Computed values

CH10Cl3MnNO2 (P21/c) / r²SCAN+U+rVV10 / net magnetisation 0.00 μB per formula unit
Ge3S5 (Cmcm) / r²SCAN+rVV10 / net magnetisation 0.00 μB per formula unit
rhombohedral O6RuSr4 (R-3c, rhombohedral) / r2SCAN / net magnetisation 0.00 μB per formula unit
Bi2ICl (C2/m) / r²SCAN+D3 / net magnetisation 0.00 μB per formula unit